DFT results

r²SCAN+D3(BJ) run on ordered Mg0.6Zn0.4O in C2/m finished: unit cell volume (20 atoms) = 186.8 Å³
DFT (r2SCAN) run on ScCdGaC2 in P-4m2 finished: unit cell volume = 78.03 Å³, number of atoms in the cell = 5
DFT-PBEsol run on Ca2Mg2Cd in I4/mmm finished: unit cell volume (Z = 2) = 272.6 Å³
r²SCAN+rVV10 run on antifluorite K2ReCl6 in Fm-3m finished: unit cell volume = 917.3 Å³, number of formula units Z = 4, volume per atom = 25.48 Å³
PET-OMat-S (machine-learned potential) run on Sr2BiBr in R-3m finished: unit cell volume (hexagonal axes) = 467.0 Å³, number of formula units Z = 3
r²SCAN+rVV10 run on K5Bi4InTeS9 in R3m finished: unit cell volume (hexagonal axes, Z = 3) = 1626 Å³
DFT-PBE run on Au in Fm-3m finished: unit cell volume (4 atoms) = 71.56 Å³
DFT-PBE run on K4HfZrF12 in C2 finished: unit cell volume = 546.9 Å³, number of formula units Z = 2, volume per atom = 15.19 Å³
PET-MAD-S 1.6+D3(BJ) (machine-learned potential) run on Ga2Al2PAs3 in Amm2 finished: unit cell volume = 350.5 Å³, number of formula units Z = 2, volume per atom = 21.91 Å³
DFT-PBE run on Ti8Co7Al15 in Imm2 finished: unit cell volume (Z = 2) = 844.2 Å³
DFT (r2SCAN) run on SrMnCdP in P4/nmm finished: unit cell volume (8 atoms) = 194.8 Å³
r²SCAN+rVV10 run on Ge2BiGaTe5 in P3m1 finished: unit cell volume = 261.6 Å³, number of atoms in the cell = 9, volume per atom = 29.07 Å³
DFT (LDA) run on Ba2SrTi3O9 in P-3m1 finished: unit cell volume (Z = 1) = 180.3 Å³
PET-OMat-S+D3(BJ) (machine-learned potential) run on MgZn2S2Se in P3m1 finished: unit cell volume = 128.7 Å³, number of atoms in the cell = 6, volume per atom = 21.46 Å³
rVV10 run on Ge2As2Te5 in P-3m1 finished: unit cell volume (Z = 1) = 261.4 Å³
DFT (r2SCAN) run on α-NaS finished: unit cell volume (12 atoms) = 267.6 Å³